{"compound": "Y2MgPd", "space_group": "P4/mmm", "method": "r2SCAN", "R at λ = 450 nm [%]": 46, "R at λ = 550 nm [%]": 52, "R at λ = 633 nm [%]": 49, "R at λ = 650 nm [%]": 50}
{"compound": "SiP2O7", "space_group": "P63/m", "system": "holes", "method": "r2SCAN with spin–orbit coupling", "S at carrier concentration 1e+18 cm⁻³ and T = 300 K [μV K⁻¹]": 721, "S at carrier concentration 1e+19 cm⁻³ and T = 300 K [μV K⁻¹]": 524, "S at carrier concentration 1e+20 cm⁻³ and T = 300 K [μV K⁻¹]": 329, "S at carrier concentration 1e+21 cm⁻³ and T = 300 K [μV K⁻¹]": 156}
{"compound": "Na2HOBr", "space_group": "P21/m", "method": "PBEsol", "average electron effective mass [m₀]": 0.35}
{"compound": "Co3Al4(0001)", "space_group": "R-3m", "system": "19.2 Å film", "method": "HSE03", "WF [eV]": 4.4}
{"compound": "C9H10Br3NO", "space_group": "P-1", "method": "r2SCAN+rVV10 shifted to the HSE06 gap", "threshold energy for direct absorption of 1 per micrometer [eV]": 4.65, "theoretical absorption threshold measured from the band-gap energy [eV]": 0.07, "threshold energy for direct absorption of 10 per micrometer [eV]": 5.58, "direct optical absorption coefficient α at λ = 589 nm [per μm]": 0.00, "ideal solar cell efficiency for a 0.5 μm thick absorber with direct absorption only [%]": 0.0}
{"compound": "cubic Ca(111)/orthorhombic LaYO3(100), coincidence cell 2", "method": "r2SCAN+rVV10", "shortest film–substrate distance [angstrom]": 2.21, "interface dipole [eV]": 1.39}
{"compound": "CdZr(AsO4)2", "space_group": "I-4m2", "method": "r2SCAN", "formation energy per atom [eV/atom]": -2.0}
{"compound": "Tl3Mg2PaTe6", "space_group": "C2/m", "method": "r2SCAN+rVV10", "number of 6s electrons per thallium atom in filled states": 1.9, "centre of gravity of the occupied Tl 6s states with respect to the top of the valence band [eV]": -4.91, "number of 6p electrons per thallium atom in filled states": 1.1, "number of 6d electrons per protactinium atom in filled states": 2.8, "number of 5f electrons per protactinium atom in filled states": 1.7, "centre of gravity of the occupied Pa 5f states with respect to the top of the valence band [eV]": -1.18}
{"compound": "Sm2O3", "space_group": "C2/m", "method": "r2SCAN", "remark": "4f levels left out", "mass per unit volume [g/cc]": 7.74, "experimental value": "density 7.68 g/cm³ (monoclinic)"}
{"compound": "AgSeS", "space_group": "P2/m", "method": "r2SCAN", "unscreened Drude ħω_p [eV]": 4.60, "smallest principal Drude plasma energy ħω_p [eV]": 4.29, "lowest volume plasmon energy Ep [eV]": 7.65, "−ε1/ε2 at 633 nm": 0.10, "solar absorptance of an opaque sample [%]": 50, "visible light transmission (VLT) through a 10 nm film [%]": 70}
{"compound": "MoAlB MAB phase", "system": "Al 2p XPS peak, reference: aluminium, in space group 225", "method": "r2SCAN", "Fermi-level-referenced binding energy (BE) [eV]": 72.55, "core-level shift [eV]": -0.15, "initial-state core-level shift [eV]": -0.50, "screening contribution to ΔEB [eV]": 0.34}
{"compound": "Y2Fe6Ge3", "space_group": "P-62m", "method": "r2SCAN", "number of 4d electrons per yttrium atom in filled states": 2.3, "centroid of the occupied Y 4d PDOS (EF = 0) [eV]": -2.51, "number of 3d electrons per iron atom in filled states": 6.7, "centroid of the occupied Fe 3d PDOS (EF = 0) [eV]": -2.55, "number of 4s electrons per germanium atom in filled states": 1.4, "centroid of the occupied Ge 4s PDOS (EF = 0) [eV]": -9.11}
{"compound": "NbGaSi(0 1 0)", "space_group": "Cmcm", "method": "the study of adsorption in HSE06 (starting from r2SCAN's structures)", "hybrid-DFT (HSE06) adsorption energy for *O [eV]": -0.11}
{"compound": "HfNbW2C4", "space_group": "Pmm2", "method": "rev-vdW-DF2", "cell volume per atom [Å³ per atom]": 11}
{"compound": "BaSr3S4", "space_group": "P4/mmm", "method": "WC", "theoretical energy gap [eV]": 2.3}
{"compound": "La2Ni2O5", "space_group": "P4_2/m", "system": "at 300 K", "method": "r2SCAN+U", "median mean free path (MFP) of heat-conducting phonons [nm]": 76, "median group velocity vg of the heat carriers [km s⁻¹]": 3.1, "median lifetime of heat-carrying phonons [ps]": 23}
{"compound": "Ag4SeS", "space_group": "P4mm", "method": "r2SCAN shifted to the HSE06 gap", "n⊥c (λ = 589 nm)": 3.25, "RI at 589 nm (along c)": 2.85}
{"compound": "SrPb5Te6", "space_group": "C2/m", "method": "LAK", "remark": "doubtful: it includes the strain energy of another functional's geometry", "formation energy per atom [eV/atom]": -0.7}
{"compound": "BaVO2(SeO3)F", "space_group": "Pbca", "method": "r2SCAN", "ratio of bulk to shear moduli (K/G)": 1.81, "longitudinal speed of sound [km s⁻¹]": 4.17, "sound velocity vT (shear mode) [km s⁻¹]": 2.35, "average acoustic velocity [km s⁻¹]": 2.61, "Debye temperature (ΘD) [K]": 312, "minimum lattice thermal conductivity [W m⁻¹ K⁻¹]": 0.79}
{"compound": "LiLuNiSn", "space_group": "F-43m", "system": "+2% biaxial strain in the (001) plane, other dimensions held", "method": "LDA", "remark": "without LO-TO splitting", "highest phonon wavenumber at q = 0 (without LO–TO splitting) [cm-1]": 375}
{"compound": "Mg2Pd9As", "space_group": "P4/mmm", "method": "r2SCAN", "closest Pd–As contact distance [angstrom]": 2.76, "NN Pd–Pd separation [angstrom]": 2.76, "closest Mg–Pd contact distance [angstrom]": 2.77}
{"compound": "In4AuCu", "space_group": "I422", "method": "SOGGA11", "cell volume per atom [Å³ per atom]": 22}
{"compound": "Sn2CN4", "space_group": "Aea2", "method": "r2SCAN", "theoretical energy gap [eV]": 2.1}
{"compound": "SrBi2As2", "space_group": "R-3m", "method": "r2SCAN+rVV10", "ε″ (interband, 0.5 eV)": 59, "ε″ (interband, 0.75 eV)": 32, "ε″ (interband, 1 eV)": 23, "ε″ (interband, 1.25 eV)": 14, "ε″ (interband, 1.5 eV)": 11, "ε″ (interband, 2 eV)": 12}
{"compound": "In4SnS4", "space_group": "Pa-3", "method": "HSE06", "average electron effective mass [m₀]": 0.18}
{"compound": "CrOBr (chromium oxide bromide)", "space_group": "Pmmn", "method": "r2SCAN+U+rVV10", "Cr magnetic moment [μB]": 2.47}
{"compound": "monoclinic ZrO2", "space_group": "P21/c", "system": "interstitial H next to interstitial O", "method": "PBE0", "pairing energy ((H_i–O_i)′ from H_i• + O_i′′, energy cost of separating the pair) [eV]": 1.01, "pairing energy ((H_i–O_i)′′′ from H_i′ + O_i′′, energy cost of separating the pair) [eV]": -0.17}
{"compound": "Na2PdTeO6", "space_group": "P-31c", "method": "r2SCAN", "cell volume per atom [Å³ per atom]": 12}
{"compound": "BiAl2BO6", "space_group": "C2/c", "method": "r2SCAN", "formation energy per atom [eV/atom]": -2.6}
{"compound": "Cu2B2SeS3", "space_group": "C2", "method": "derived from HSE06, and from the study of doping limits (r2SCAN, against HSE06's band edges)", "Fermi energy range ΔEF between the two doping limits [eV]": 1.58}
{"compound": "P2Se", "space_group": "P21/m", "system": "+1.5% biaxial strain in the (001) plane, other dimensions held", "method": "LDA", "total energy per atom referenced to zero strain [meV per atom]": 3.563, "⟨σ∥⟩ (tension positive) [GPa]": 2.042}
{"compound": "Tm3PbC", "space_group": "Pm-3m", "method": "HSE06", "total magnetic moment per atom [Bohr magnetons per atom]": 1.2}